Simulation summary

With a learned potential, in random cells that it relaxed and DFT didn't, we obtain for ordered Sn0.25Ge0.75Te (Pm-3m, #221) (pair: Ge Sn) an ordering energy by a learned potential, in cells that it relaxed and DFT didn't of -8 meV per atom.